When AgCSO3F3 in R-3 is calculated with r2SCAN+rVV10 and r2SCAN, the mean longitudinal optical phonon energy is 30 meV.
When AgCu2NbSe4 in P-42m is calculated with r2SCAN+rVV10 and r2SCAN, the mean longitudinal optical phonon energy is 26 meV.